Calculated properties

With HSE06+D3, we obtain for SbNS2Cl6 [Immm] a cell volume V of 547.3 Å³ and a number of formula units Z of 2.

With r2SCAN+rVV10, we obtain for Zn2SnSe4 [I-42m] a unit cell volume (Z = 2) of 352.8 Å³.

With DFT-PBEsol, we obtain for intermetallic MnCo3 [Pm-3m] a volume of the unit cell of 41.00 Å³, a number of formula units Z of 1 and a volume per atom of 10.25 Å³.

Calculations on HgMnSSe [Cm] with PET-OMat-S (machine-learned potential) (remark: not the ground state) yield a cell volume V of 418.0 Å³, a number of atoms in the cell of 16 and a volume per atom of 26.12 Å³.

With DFT-r2SCAN, we obtain for RuGe2Al6 [P-62m] a conventional cell volume (Z = 1) of 147.7 Å³.

With SOGGA, we obtain for Sr4SbAsBr2 [I-4m2] a volume of the conventional unit cell (Z = 2) of 527.4 Å³.

With DFT-PBEsol, we obtain for intermetallic PtCoAl [Pnma] a cell volume (12 atoms) of 155.6 Å³ and a volume per atom of 12.97 Å³.

With HSEsol, we obtain for the calcium nickel ruthenium germanide CaNiRuGe2 [I-4m2] a volume of the conventional unit cell (10 atoms) of 166.1 Å³.